First-principles data

When Ba2MgAs2O6 (space group R-3m) is calculated with r2SCAN+rVV10, the cell volume V (hexagonal axes) is 493.7 Å³, the number of formula units Z is 3 and the volume per atom is 14.96 Å³.

When La2PdZnAs2O2 (space group P-4m2) is calculated with MACE-MPA-0 (machine-learned potential), the cell volume V (8 atoms) is 147.6 Å³.